Computed values

formula; space group; theory; remark; result
Ca2SiS4; Pnma; DFT-r2SCAN; -; "unit cell volume (Z = 4) 691.9 Å³; volume per atom 24.71 Å³"
KBiSSe; R3m, No. 160; r2SCAN+rVV10; -; "unit cell volume (hexagonal axes) 340.1 Å³; number of atoms in the cell 12; volume per atom 28.34 Å³"
Ba3Ga2Ge2; C2/m; DFT-r2SCAN; -; "unit cell volume 440.4 Å³; number of atoms in the cell 14"
TiIn₃O₆; R3, No. 146; MACE-MPA-0 (machine-learned potential); -; "unit cell volume (hexagonal axes) 379.1 Å³; number of atoms in the cell 30"
Ti₂IrB₂; Pnnm, No. 58; DFT-r2SCAN; -; "unit cell volume (20 atoms) 222.6 Å³; volume per atom 11.13 Å³"
YScOSe2; P4/nmm; DFT-PBEsol; -; unit cell volume (Z = 2) 200.2 Å³
pucherite (BVO); -; DFT-r2SCAN; -; unit cell volume (24 atoms) 319.1 Å³
Cd₂OSe; I4̄2d, No. 122; DFT-HSE06; -; "unit cell volume 348.8 Å³; number of formula units Z 4; volume per atom 21.80 Å³"
HgTe (mercury telluride); F4̄3m, No. 216; WC; -; unit cell volume (8 atoms) 279.3 Å³
CuAl₃TeS₄; P1, No. 1; DFT-r2SCAN; -; "unit cell volume 197.9 Å³; number of atoms in the cell 9"
LiZn2GaO4; Pc; DFT-r2SCAN; -; unit cell volume (16 atoms) 179.7 Å³
Y₆Ge₄SiTe; P2₁/m, No. 11; DFT-r2SCAN; -; unit cell volume (48 atoms) 1164 Å³
Cs₂FeF₅; P4/mmm, No. 123; r2SCAN+rVV10; -; unit cell volume (8 atoms) 169.3 Å³
rock-salt tin(II) telluride; -; DFT (LDA); -; "unit cell volume 244.3 Å³; number of formula units Z 4; volume per atom 30.53 Å³"
La4Ni6Pt2SiGe7; I-42m; SevenNet-0 (machine-learned potential); -; "unit cell volume 710.2 Å³; number of formula units Z 2; volume per atom 17.75 Å³"
Fe₂Co₃Pd₃; P4̄m2, No. 115; SevenNet-l3i5 (machine-learned potential); doubtful: it relaxed to a cell whose proportions differ from the given one's by over 8%; "unit cell volume 105.2 Å³; number of atoms in the cell 8; volume per atom 13.15 Å³"
Cd3Be2SSe4; R3m; DFT-r2SCAN; -; "unit cell volume (hexagonal axes) 700.7 Å³; number of atoms in the cell 30"
Ta₃FeCo₇Sn; R3m, No. 160; DFT-PBEsol; -; unit cell volume (hexagonal axes, Z = 3) 447.6 Å³
Ru₄SiGe; P6̄m2, No. 187; DFT-PBE; -; "unit cell volume 83.07 Å³; number of formula units Z 1"
Rh₄NiCu; P3m1, No. 156; TM; -; unit cell volume (Z = 1) 78.16 Å³
KGeAsCl2; P-6m2; DFT (LDA); -; "unit cell volume 135.0 Å³; number of atoms in the cell 5; volume per atom 27.00 Å³"
NbTaV; Imma; HISS; -; "unit cell volume 201.0 Å³; number of formula units Z 4"
LuNbO₄ (lutetium niobate); F4̄3m, No. 216; SevenNet-0 (machine-learned potential); -; "unit cell volume 756.5 Å³; number of formula units Z 4"
HgZn₂S₃; Cmc2₁, No. 36; DFT-r2SCAN; -; "unit cell volume (24 atoms) 516.1 Å³; volume per atom 21.51 Å³"